Calculated properties

Within r²SCAN+U, Mn2AsPO7 (space group Cm) is found to have a second-order elastic constant C46 of 2.8 GPa.

Within r²SCAN+rVV10, rhombohedral ordered SrSe₀.₇₅S₀.₂₅ (space group R3̄m, no. 166) is found to have a second-order elastic constant C11 of 88.7 GPa, a second-order elastic constant C12 of 24.2 GPa, a second-order elastic constant C13 of 32.6 GPa, a second-order elastic constant C33 of 80.3 GPa, a second-order elastic constant C44 of 40.9 GPa and a second-order elastic constant C14 of -11.8 GPa.

orthorhombic HfPd₂Pt₅ (space group Fmmm, no. 69) was studied in r²SCAN, where its second-order elastic constant C44 equals 100 GPa, its second-order elastic constant C55 equals 56.9 GPa and its second-order elastic constant C66 equals 103 GPa.

Within r²SCAN+rVV10, monoclinic GeIr₂Se₅ (space group P2/m, no. 10) is found to have a second-order elastic constant C11 of 199 GPa, a second-order elastic constant C12 of 56.5 GPa, a second-order elastic constant C13 of 14.9 GPa, a second-order elastic constant C22 of 189 GPa, a second-order elastic constant C23 of 23.4 GPa and a second-order elastic constant C33 of 43.9 GPa.